- MgGe2Te3 [#71]: r2SCAN+rVV10 bulk modulus K 54 GPa
- NaNpO4H2 [#19]: r²SCAN modulus of rigidity 28.0 GPa, Young modulus 71.9 GPa, lateral contraction ratio ν 0.28, theoretical density 6.03 g/cc, K 54.8 GPa, universal anisotropy factor AU 1.4
- PbCoRuO6 [#149]: PBEsol volume 12 Å³/atom
- AlZn3Pd3 [#166]: r²SCAN electronic DOS at the Fermi energy 0.27 per eV per atom